With r2SCAN, we obtain for alpha′-Ag3In (space group Pm-3m, #221) a total spin moment per formula unit of 0.00 μB.